Computed values

Zn3Sc2Y [P4/mmm] was studied in r2SCAN, where its ρλ product along the least favorable axis equals 14.6 ×10⁻¹⁶ Ω m². CuRu3Y4 [P4/mmm] was studied in r2SCAN, where its ρλ product along the least favorable axis equals 16.6 ×10⁻¹⁶ Ω m². FeMnCaC2 [I-4m2] was studied in r2SCAN, where its ρλ product along the least favorable axis equals 28.6 ×10⁻¹⁶ Ω m² and its transport spin polarisation equals 10 %. Within r2SCAN+rVV10, Nb2TaTe4S2 [P3m1] is found to have a ρλ product along the least favorable axis of 375 ×10⁻¹⁶ Ω m² and a transport spin polarisation of 29 %. Within r2SCAN, In2Au4Ca3 [C2/m] is found to have a ρλ product along the least favorable axis of 31.5 ×10⁻¹⁶ Ω m². Within r2SCAN+rVV10, Sn2Au3Sb2 [C2/m] is found to have a ρλ product along the least favorable axis of 22.3 ×10⁻¹⁶ Ω m². ZnMgLaGe2 [I-4m2] was studied in r2SCAN, where its ρλ product along the least favorable axis equals 26.3 ×10⁻¹⁶ Ω m². Within r2SCAN, AuAg5Pd12 [C2/m] is found to have a ρλ product along the least favorable axis of 12.6 ×10⁻¹⁶ Ω m².